Simulation summary

- CsNiRhF<sub>6</sub> in P312: r2SCAN+U magnetisation 0.14 T
- SnGeSeS in Pmc2<sub>1</sub>: r2SCAN+rVV10 lattice thermal conductivity along a at 300 K by the Boltzmann equation in r2SCAN 3.33 W/(m K), lattice thermal conductivity along b at 300 K by the Boltzmann equation in r2SCAN 1.40 W/(m K), lattice thermal conductivity along c at 300 K by the Boltzmann equation in r2SCAN 1.03 W/(m K), free path beyond which half of the heat is carried at 300 K by the Boltzmann equation in r2SCAN 13.3 nm, mean lattice thermal conductivity with one isotope of each element at 300 K by the Boltzmann equation in r2SCAN 1.96 W/(m K), share of the heat-carrying phonons' scattering that is by four-phonon collisions at 300 K by the Boltzmann equation in r2SCAN 10.7 %